Simulation summary

At the DFT-r2SCAN level, Y$_2$NbPd$_9$ intermetallic (P4/mmm) shows a ΔE$_{hull}$ of 0.0 meV/atom, an atomisation energy per atom of 5.04 eV atom⁻¹, a total DOS at the Fermi energy of 0.14 per eV per atom, a bare electronic specific heat coefficient γ of 3.8 mJ/(mol K²) and a density of 10.31 g/cm^3.
At the DFT-r2SCAN level, MgHf2ZrN4 (Imma) shows a ΔE$_{hull}$ of 31 meV/atom, an atomisation energy per atom of 6.70 eV atom⁻¹, a total DOS at the Fermi energy of 0.21 per eV per atom, a bare electronic specific heat coefficient γ of 3.92 mJ/(mol K²), a density of 9.56 g/cm^3 and an E$_{form}$ (SOC) of -1.791 eV atom⁻¹.